Simulation summary

[DFT-r2SCAN] Mn2TaGa (space group Fm-3m): states at Fermi level with spin-orbit coupling = 0.61 per eV per atom
[DFT-r2SCAN] WMoRuRh (space group Pmmm): states at Fermi level with spin-orbit coupling = 0.69 per eV per atom
[DFT-r2SCAN] Ga3ZnAu4Sr2 (space group No. 115): states at Fermi level with spin-orbit coupling = 0.49 per eV per atom
[DFT-r2SCAN] ordered Hf0.5Zr0.5P (space group No. 187): states at Fermi level with spin-orbit coupling = 0.29 per eV per atom, cohesive energy with spin-orbit coupling = 6.09 eV/atom